Calculated properties

trigonal BaCa<sub>2</sub>Bi<sub>2</sub> (#164) by r2SCAN shifted to the HSE06 gap + SOC -> calculated blueshift of the absorption onset from the bandgap 0.16 eV, E<sub>onset</sub> (direct absorption, α = 10/μm) 1.63 eV, direct absorption coefficient at 589 nm 22 per μm, ideal PCE at 0.5 μm absorber thickness (direct transitions only) 28.4 %
K₂TlPaS₄ (P2/m) by r2SCAN+rVV10 shifted to the HSE06 gap -> calculated blueshift of the absorption onset from the bandgap 0.71 eV, E<sub>onset</sub> (direct absorption, α = 10/μm) 3.31 eV, direct absorption coefficient at 589 nm 0.00 per μm, ideal PCE at 0.5 μm absorber thickness (direct transitions only) 7.7 %
monoclinic Pb<sub>2</sub>CeMnO<sub>6</sub> (#12) by r2SCAN+U shifted to the HSE06 gap -> calculated blueshift of the absorption onset from the bandgap 0.22 eV, E<sub>onset</sub> (direct absorption, α = 10/μm) 3.16 eV, direct absorption coefficient at 589 nm 0.00 per μm, ideal PCE at 0.5 μm absorber thickness (direct transitions only) 7.2 %
Rb4As2Se5 (Cm) by r2SCAN+rVV10 shifted to the HSE06 gap -> calculated blueshift of the absorption onset from the bandgap 0.12 eV, E<sub>onset</sub> (direct absorption, α = 10/μm) 3.01 eV, direct absorption coefficient at 589 nm 0.00 per μm, ideal PCE at 0.5 μm absorber thickness (direct transitions only) 9.2 %
LiY2MnS5 (Cmc21) by r2SCAN shifted to the HSE06 gap -> calculated blueshift of the absorption onset from the bandgap 0.13 eV, E<sub>onset</sub> (direct absorption, α = 10/μm) 1.80 eV, direct absorption coefficient at 589 nm 15 per μm, ideal PCE at 0.5 μm absorber thickness (direct transitions only) 29.3 %
Na3As-type sodium phosphide by r2SCAN shifted to the HSE06 gap -> calculated blueshift of the absorption onset from the bandgap 0.05 eV, E<sub>onset</sub> (direct absorption, α = 10/μm) 2.49 eV, direct absorption coefficient at 589 nm 7.6 per μm, ideal PCE at 0.5 μm absorber thickness (direct transitions only) 30.6 %
Rb3K4O2I3 (Immm) by r2SCAN+rVV10 shifted to the HSE06 gap -> calculated blueshift of the absorption onset from the bandgap 0.34 eV, E<sub>onset</sub> (direct absorption, α = 10/μm) 4.83 eV, direct absorption coefficient at 589 nm 0.16 per μm, ideal PCE at 0.5 μm absorber thickness (direct transitions only) 12.8 %
rhombohedral ordered Ba<sub>0.5</sub>Sr<sub>0.5</sub>Te (#166) by r2SCAN+rVV10 shifted to the HSE06 gap -> calculated blueshift of the absorption onset from the bandgap 0.61 eV, E<sub>onset</sub> (direct absorption, α = 10/μm) 3.07 eV, direct absorption coefficient at 589 nm 0.00 per μm, ideal PCE at 0.5 μm absorber thickness (direct transitions only) 4.1 %
trigonal CaIrAsO<sub>6</sub> (#163) by r2SCAN shifted to the HSE06 gap -> calculated blueshift of the absorption onset from the bandgap 0.18 eV, E<sub>onset</sub> (direct absorption, α = 10/μm) 1.43 eV, ideal PCE at 0.5 μm absorber thickness (direct transitions only) 26.1 %
orthorhombic thallium tetrathiophosphate (Tl<sub>3</sub>PS<sub>4</sub>) (#62) by r2SCAN+rVV10 shifted to the HSE06 gap -> calculated blueshift of the absorption onset from the bandgap 0.36 eV, E<sub>onset</sub> (direct absorption, α = 10/μm) 3.23 eV, direct absorption coefficient at 589 nm 0.00 per μm, ideal PCE at 0.5 μm absorber thickness (direct transitions only) 4.9 %
rhombohedral Rb<sub>2</sub>CrTe<sub>3</sub>O<sub>12</sub> (#166) by r2SCAN shifted to the HSE06 gap -> calculated blueshift of the absorption onset from the bandgap 0.20 eV, E<sub>onset</sub> (direct absorption, α = 10/μm) 2.72 eV, direct absorption coefficient at 589 nm 0.00 per μm, ideal PCE at 0.5 μm absorber thickness (direct transitions only) 8.1 %
Ba3MnFe2O8 (P-3m1) by r2SCAN+U shifted to the HSE06 gap -> calculated blueshift of the absorption onset from the bandgap 0.19 eV, E<sub>onset</sub> (direct absorption, α = 10/μm) 2.60 eV, direct absorption coefficient at 589 nm 0.00 per μm, ideal PCE at 0.5 μm absorber thickness (direct transitions only) 9.7 %
rhombohedral CsNa<sub>2</sub>Cu<sub>3</sub>P<sub>2</sub> (#166) by r2SCAN shifted to the HSE06 gap -> calculated blueshift of the absorption onset from the bandgap 0.01 eV, E<sub>onset</sub> (direct absorption, α = 10/μm) 2.00 eV, ideal PCE at 0.5 μm absorber thickness (direct transitions only) 32.7 %
monoclinic NaUVO<sub>5</sub> (#15) by r2SCAN+U shifted to the HSE06 gap -> calculated blueshift of the absorption onset from the bandgap 0.19 eV, E<sub>onset</sub> (direct absorption, α = 10/μm) 2.32 eV, direct absorption coefficient at 589 nm 0.00 per μm, ideal PCE at 0.5 μm absorber thickness (direct transitions only) 15.6 %
orthorhombic ordered SnTe<sub>0.5</sub>S<sub>0.5</sub> (#26) by r2SCAN+rVV10 shifted to the HSE06 gap -> calculated blueshift of the absorption onset from the bandgap 0.93 eV, E<sub>onset</sub> (direct absorption, α = 10/μm) 1.55 eV, direct absorption coefficient at 589 nm 54 per μm, ideal PCE at 0.5 μm absorber thickness (direct transitions only) 6.6 %
Ba10N5Cl4F (R-3m) by r2SCAN+rVV10 shifted to the HSE06 gap -> calculated blueshift of the absorption onset from the bandgap 0.34 eV, E<sub>onset</sub> (direct absorption, α = 10/μm) 2.97 eV, direct absorption coefficient at 589 nm 0.39 per μm, ideal PCE at 0.5 μm absorber thickness (direct transitions only) 16.4 %
K5CoPoO2 (P4/mmm) by r2SCAN+rVV10 shifted to the HSE06 gap -> calculated blueshift of the absorption onset from the bandgap 0.00 eV, E<sub>onset</sub> (direct absorption, α = 10/μm) 2.52 eV, direct absorption coefficient at 589 nm 0.00 per μm, ideal PCE at 0.5 μm absorber thickness (direct transitions only) 16.2 %
CaFe5O7 (P21/m) by r2SCAN+U shifted to the HSE06 gap -> calculated blueshift of the absorption onset from the bandgap 0.39 eV, E<sub>onset</sub> (direct absorption, α = 10/μm) 1.91 eV, direct absorption coefficient at 589 nm 1.5 per μm, ideal PCE at 0.5 μm absorber thickness (direct transitions only) 20.9 %
orthorhombic chromium sulfide chloride (CrSCl) (#59) by r2SCAN+rVV10 shifted to the HSE06 gap -> calculated blueshift of the absorption onset from the bandgap 0.00 eV, E<sub>onset</sub> (direct absorption, α = 10/μm) 2.12 eV, ideal PCE at 0.5 μm absorber thickness (direct transitions only) 25.1 %
orthorhombic Ca<sub>3</sub>BiTe (#64) by r2SCAN shifted to the HSE06 gap + SOC -> calculated blueshift of the absorption onset from the bandgap 0.29 eV, E<sub>onset</sub> (direct absorption, α = 10/μm) 1.22 eV, direct absorption coefficient at 589 nm 19 per μm, ideal PCE at 0.5 μm absorber thickness (direct transitions only) 14.7 %
trigonal K<sub>2</sub>PdAs<sub>2</sub>Se<sub>6</sub> (#147) by r2SCAN+rVV10 shifted to the HSE06 gap -> calculated blueshift of the absorption onset from the bandgap 0.38 eV, E<sub>onset</sub> (direct absorption, α = 10/μm) 1.35 eV, direct absorption coefficient at 589 nm 30 per μm, ideal PCE at 0.5 μm absorber thickness (direct transitions only) 19.4 %
monoclinic Cs<sub>2</sub>Ce<sub>2</sub>CdS<sub>6</sub> (#12) by r2SCAN+rVV10 shifted to the HSE06 gap -> calculated blueshift of the absorption onset from the bandgap 0.11 eV, E<sub>onset</sub> (direct absorption, α = 10/μm) 2.52 eV, direct absorption coefficient at 589 nm 0.00 per μm, ideal PCE at 0.5 μm absorber thickness (direct transitions only) 13.7 %
monoclinic RbInAs (#12) by r2SCAN+rVV10 shifted to the HSE06 gap -> calculated blueshift of the absorption onset from the bandgap 0.33 eV, E<sub>onset</sub> (direct absorption, α = 10/μm) 1.90 eV, direct absorption coefficient at 589 nm 14 per μm, ideal PCE at 0.5 μm absorber thickness (direct transitions only) 21.3 %
monoclinic K<sub>2</sub>Ce<sub>2</sub>VS<sub>6</sub> (#12) by r2SCAN+rVV10 shifted to the HSE06 gap -> calculated blueshift of the absorption onset from the bandgap 0.04 eV, direct absorption coefficient at 589 nm 9.5 per μm, ideal PCE at 0.5 μm absorber thickness (direct transitions only) 2.0 %
monoclinic Rb<sub>3</sub>Sr<sub>2</sub>NpS<sub>6</sub> (#12) by r2SCAN+rVV10 shifted to the HSE06 gap -> calculated blueshift of the absorption onset from the bandgap 0.61 eV, E<sub>onset</sub> (direct absorption, α = 10/μm) 2.88 eV, direct absorption coefficient at 589 nm 0.11 per μm, ideal PCE at 0.5 μm absorber thickness (direct transitions only) 10.7 %
RbNdTe₄ (P4/nbm) by r2SCAN+rVV10 shifted to the HSE06 gap (remark: 4f levels left out) -> calculated blueshift of the absorption onset from the bandgap 1.10 eV, E<sub>onset</sub> (direct absorption, α = 10/μm) 2.07 eV, direct absorption coefficient at 589 nm 14 per μm, ideal PCE at 0.5 μm absorber thickness (direct transitions only) 7.8 %
monoclinic K<sub>2</sub>AgUCl<sub>8</sub> (#10) by r2SCAN+U shifted to the HSE06 gap -> calculated blueshift of the absorption onset from the bandgap 0.08 eV, E<sub>onset</sub> (direct absorption, α = 10/μm) 4.03 eV, ideal PCE at 0.5 μm absorber thickness (direct transitions only) 15.8 %
USb2O6 (C2/m) by r2SCAN+rVV10 shifted to the HSE06 gap -> calculated blueshift of the absorption onset from the bandgap 0.55 eV, E<sub>onset</sub> (direct absorption, α = 10/μm) 3.52 eV, direct absorption coefficient at 589 nm 0.00 per μm, ideal PCE at 0.5 μm absorber thickness (direct transitions only) 3.5 %
monoclinic Ba<sub>2</sub>Bi<sub>2</sub>S<sub>5</sub> (#12) by r2SCAN+rVV10 shifted to the HSE06 gap -> calculated blueshift of the absorption onset from the bandgap 0.17 eV, E<sub>onset</sub> (direct absorption, α = 10/μm) 2.28 eV, direct absorption coefficient at 589 nm 0.36 per μm, ideal PCE at 0.5 μm absorber thickness (direct transitions only) 18.3 %
monoclinic MnF<sub>5</sub> (#4) by r2SCAN+U+rVV10 shifted to the HSE06 gap -> calculated blueshift of the absorption onset from the bandgap 0.01 eV, E<sub>onset</sub> (direct absorption, α = 10/μm) 2.42 eV, direct absorption coefficient at 589 nm 0.00 per μm, ideal PCE at 0.5 μm absorber thickness (direct transitions only) 18.2 %
P (P-3m1) by r2SCAN+rVV10 shifted to the HSE06 gap -> calculated blueshift of the absorption onset from the bandgap 1.66 eV, E<sub>onset</sub> (direct absorption, α = 10/μm) 2.80 eV, direct absorption coefficient at 589 nm 0.00 per μm, ideal PCE at 0.5 μm absorber thickness (direct transitions only) 2.8 %
rhombohedral KOs(PO<sub>4</sub>)<sub>2</sub> (#148) by r2SCAN shifted to the HSE06 gap -> calculated blueshift of the absorption onset from the bandgap 0.06 eV, E<sub>onset</sub> (direct absorption, α = 10/μm) 2.95 eV, direct absorption coefficient at 589 nm 0.00 per μm, ideal PCE at 0.5 μm absorber thickness (direct transitions only) 13.2 %